First-principles data

According to r2SCAN, cinnabar-type HgSe (P3₁21, No. 152) has a unit cell volume of 167.1 Å³, a number of formula units Z of 3 and a volume per atom of 27.84 Å³. According to AM05, orthorhombic Ba₂PtCu (Amm2, No. 38) has a unit cell volume of 236.2 Å³, a number of atoms in the cell of 8 and a volume per atom of 29.52 Å³. At the PET-OMAD-S (machine-learned potential) level, cubic KLaHfNbO₆ (F4̄3m, No. 216) shows a unit cell volume (Z = 4) of 535.4 Å³. According to r²SCAN+rVV10, MgIn2As2 (R-3m) has a unit cell volume (hexagonal axes) of 368.2 Å³ and a number of formula units Z of 3.